Simulation summary

r²SCAN+rVV10 gives MgCd₂ZnTe₄ in I4̄ a √⟨u_c²⟩ of Mg at 298 K of 0.136 angstrom, an rms thermal displacement of Mg atoms normal to the c axis at 298 K of 0.139 angstrom, a √⟨u_c²⟩ of Cd at 298 K of 0.148 angstrom, an rms thermal displacement of Cd atoms normal to the c axis at 298 K of 0.147 angstrom, a √⟨u_c²⟩ of Zn at 298 K of 0.136 angstrom and an rms thermal displacement of Zn atoms normal to the c axis at 298 K of 0.138 angstrom.
r²SCAN+U gives laihunite (Fe₃Si₂O₈) an rms displacement of Fe along the a axis at 298 K of 0.074 angstrom, a b-axis RMS displacement of Fe at 298 K of 0.067 angstrom, a √⟨u_c²⟩ of Fe at 298 K of 0.067 angstrom, an rms displacement of Si along the a axis at 298 K of 0.067 angstrom, a b-axis RMS displacement of Si at 298 K of 0.061 angstrom and a √⟨u_c²⟩ of Si at 298 K of 0.060 angstrom.
DFT (r2SCAN) predicts that Ca₂PN₃ in Cmce has an rms displacement of N along the a axis at 298 K of 0.078 angstrom, a b-axis RMS displacement of N at 298 K of 0.076 angstrom and a √⟨u_c²⟩ of N at 298 K of 0.072 angstrom.
DFT (r2SCAN) gives Ba₃Sc₂WO₉ in P3̄m1 a √⟨u_c²⟩ of O at 298 K of 0.088 angstrom and an rms thermal displacement of O atoms normal to the c axis at 298 K of 0.087 angstrom.